With r2SCAN meta-GGA, we obtain for orthorhombic IrRh$_{2}$W [Ama2] a ΔH$_{f}$ of -0.32 eV/atom. Calculations on hexagonal ScBa$_{3}$Te$_{5}$ [P6$_{3}$/mcm] with r2SCAN+rVV10 yield a ΔH$_{f}$ of -1.83 eV/atom. Calculations on double perovskite YBa$_{2}$SbO$_{6}$ with r2SCAN meta-GGA yield a ΔH$_{f}$ of -2.95 eV/atom. Calculations on CaRuIn4 [Cmcm] with r2SCAN meta-GGA yield a ΔH$_{f}$ of -0.28 eV/atom. With r2SCAN meta-GGA, we obtain for hexagonal In$_{3}$Pt$_{2}$NiSc$_{3}$ [P$\bar{6}$2m] a ΔH$_{f}$ of -0.90 eV/atom. Calculations on Y2Ti2SiO9 [C2/m] with r2SCAN meta-GGA yield a ΔH$_{f}$ of -3.48 eV/atom. With r2SCAN meta-GGA, we obtain for MnRu3 [Pmmn] a ΔH$_{f}$ of -0.01 eV/atom. With r2SCAN+rVV10, we obtain for monoclinic NpCa$_{2}$KBr$_{8}$ [P2/m] a ΔH$_{f}$ of -2.08 eV/atom. With r2SCAN+U, we obtain for monoclinic CoCaBaO$_{4}$ [P2$_{1}$/m] a ΔH$_{f}$ of -2.24 eV/atom. Calculations on La5Pd2Ge2 [Cmce] with r2SCAN meta-GGA yield a ΔH$_{f}$ of -0.79 eV/atom. With r2SCAN+rVV10, we obtain for monoclinic InLaBa$_{2}$Te$_{4}$ [P2/m] a ΔH$_{f}$ of -1.62 eV/atom. Calculations on rhombohedral BiSbTe$_{3}$ [R3m] with r2SCAN+rVV10 yield a ΔH$_{f}$ of -0.20 eV/atom. Calculations on tetragonal Ga$_{6}$InNi$_{8}$Ti [P4/mmm] with r2SCAN+rVV10 yield a ΔH$_{f}$ of -0.37 eV/atom. With r2SCAN+rVV10, we obtain for Zr4Te5Se [C2/m] a ΔH$_{f}$ of -1.10 eV/atom. Calculations on monoclinic V$_{3}$Sr$_{2}$O$_{9}$ [Cc] with r2SCAN+U yield a ΔH$_{f}$ of -2.85 eV/atom. Calculations on tetragonal GaY$_{5}$Se$_{4}$ [I4/m] with r2SCAN+rVV10 yield a ΔH$_{f}$ of -1.85 eV/atom. Calculations on tetragonal Cu$_{8}$Co [I4/mmm] with HSE06 hybrid DFT (remark: doubtful: it includes the strain energy of another functional's geometry) yield a ΔH$_{f}$ of 0.03 eV/atom. With r2SCAN meta-GGA, we obtain for hexagonal Ni$_{3}$La$_{7}$ [P6$_{3}$mc] a ΔH$_{f}$ of -0.20 eV/atom. With r2SCAN meta-GGA, we obtain for triclinic AsSO$_{5}$ [P$\bar{1}$] a ΔH$_{f}$ of -1.12 eV/atom. With r2SCAN+rVV10, we obtain for C17H19NO2 [Cc] a ΔH$_{f}$ of -0.13 eV/atom. With r2SCAN meta-GGA, we obtain for hexagonal AlNiGd$_{3}$S$_{7}$ [P6$_{3}$] a ΔH$_{f}$ of -1.84 eV/atom. Calculations on In2AlGaSe6 [R3m, #160] ((1+1) SL) with DFT-LDA (remark: doubtful: it includes the strain energy of another functional's geometry) yield a ΔH$_{f}$ of -0.60 eV/atom. Calculations on double perovskite Ba2MnWO6 [Fm-3m] with r2SCAN+U yield a ΔH$_{f}$ of -2.79 eV/atom. With r2SCAN meta-GGA, we obtain for tetragonal Li$_{5}$PSe [P4/mmm] a ΔH$_{f}$ of -1.04 eV/atom. With BLYP, we obtain for hexagonal LaSiGe [P6/mmm] (remark: doubtful: it includes the strain energy of another functional's geometry) a ΔH$_{f}$ of -0.45 eV/atom. Calculations on rhombohedral Zr$_{7}$Pb$_{3}$C$_{4}$H$_{4}$ [R$\bar{3}$m] with DFT (PBEsol) yield a ΔH$_{f}$ of -0.75 eV/atom. With r2SCAN+rVV10, we obtain for monoclinic PaLi$_{2}$K$_{2}$Te$_{4}$ [C2/m] a ΔH$_{f}$ of -1.25 eV/atom. Calculations on orthorhombic barium nickel pyrophosphate [Pnma] with r2SCAN+rVV10 yield a ΔH$_{f}$ of -2.49 eV/atom.